DFT (r2SCAN) predicts that Ru$_4$MoSc$_3$ (#123) has an enthalpy of formation of -0.45 eV per atom. r2SCAN+rVV10 predicts that Bi-2234 (Cu$_4$Bi$_2$Ca$_3$Sr$_2$O$_{12}$) has an enthalpy of formation of -1.94 eV per atom.